r2SCAN meta-GGA predicts that Rb2Cd2O3 in P21/c has a formation energy of -1.26 eV/atom. r2SCAN meta-GGA predicts that monoclinic SnIn5 in C2/m has a volume of 26.6 Å³/atom. r²SCAN+rVV10 gives LiAlTe2 in I-42d a relative energy of the α-NaFeO2-type form of 110 meV per atom. DFT (PBEsol) gives rhombohedral NaGeSb in R3m (remark: without LO-TO splitting) a highest zone-center phonon of 220 cm-1. r2SCAN meta-GGA predicts that Ca4IrO6 in R-3c (at 300 K) has a frequency below which heat is carried (50%) of 75 cm-1 and a frequency below which heat is carried (90%) of 213 cm-1. r²SCAN+rVV10 predicts that Cd2TeS in P-4m2 has a rms displacement at 298 K (Cd, c) of 0.149 Å, a rms displacement at 298 K (Cd, perpendicular to c) of 0.147 Å, a rms displacement at 298 K (Te, c) of 0.126 Å, a rms displacement at 298 K (Te, perpendicular to c) of 0.132 Å, a rms displacement at 298 K (S, c) of 0.133 Å and a rms displacement at 298 K (S, perpendicular to c) of 0.123 Å. r2SCAN meta-GGA predicts that hexagonal TaMgN2 in P6_3/mmc has a density of 9.39 g/cm³, an energy above competing phases of 68 meV/atom, a cohesive energy of 6.09 eV/atom and a states at Fermi level of 0.22 per eV per atom. DFT (PBEsol) predicts that tetragonal Ni2PdPtSi2 in P4mm has an elastic constant C33 of 387.7 GPa, an elastic constant C44 of 76.11 GPa, a Poisson's ratio (Hill average) of 0.348, a longitudinal speed of sound in a polycrystal of 5.530 km/s, a transverse speed of sound in a polycrystal of 2.669 km/s and an elastic Debye temperature of 385.2 K. r2SCAN meta-GGA gives monoclinic AlGaAu4 in P2_1/c a field gradient Vzz (Ga) of -9.46 ×10²¹ V/m², a field gradient's asymmetry (Ga) of 0.68, a quadrupole coupling size (Ga) of 39.1 MHz, a highest NQR line (Ga) of 21.0 MHz, a field gradient Vzz (Al) of 2.71 ×10²¹ V/m² and a field gradient's asymmetry (Al) of 0.79. r²SCAN+rVV10 predicts that Pnma Ni2Si(101) on I-42d CdSnP2(110) has a shortest distance across of 2.21 Å and an interface dipole of 0.382 eV. r²SCAN+rVV10 predicts that C4H12N2O8P2Zn2 in P-1 has an electrons per atom (filled shells, N 2p) of 3.7, a band centre from the valence band top (filled shells, N 2p) of -7.02 eV, an electrons per atom (filled shells, H 1s) of 0.6, a band centre from the valence band top (filled shells, H 1s) of -5.81 eV, an electrons per atom (filled shells, Zn 3d) of 9.9 and a band centre from the valence band top (filled shells, Zn 3d) of -3.95 eV. r²SCAN with HSE06 band edges predicts that a S-on-N substitution (SN) in beta-Ge3N4 in P6_3/m (site 6h at 0.33 0.3 0.25) (remark: further charges may be stable) has a transition level above valence band (+1/0) of 3.32 eV.